Simulation summary

Crystal	Symmetry	Case	Functional	Remark	Result
wurtz-stannite Li$_2$CdSnS$_4$	-	$\mathrm{Al_{Sn}}$ center	HSE06 hybrid DFT	-	transition level above valence band (+1/-1) 1.03 eV; transition level below conduction band (+1/-1) 2.03 eV
AgZn3GaS5	P1	Zn vacancy, site 1a at 0.01 0.79 0.41	HSE06 hybrid DFT	further charges may be stable	transition level above valence band (+2/0) 0.23 eV; transition level below conduction band (+2/0) 2.63 eV; transition level above valence band (0/-2) 0.93 eV; transition level below conduction band (0/-2) 1.92 eV
TlRe3Se4Cl2	P-1	Re vacancy, site 2i at 0.28 0.42 0.02	r2SCAN+rVV10 with HSE06 band edges	-	transition level above valence band (-1/-2) 1.59 eV; transition level below conduction band (-1/-2) 0.59 eV; transition level above valence band (-2/-3) 2.13 eV; transition level below conduction band (-2/-3) 0.06 eV
Ca$_2$SnO$_4$	Imma	$\mathrm{H_{i}}$ center	r2SCAN with HSE06 band edges	further charges may be stable	transition level above valence band (+1/-1) 3.40 eV; transition level below conduction band (+1/-1) 0.34 eV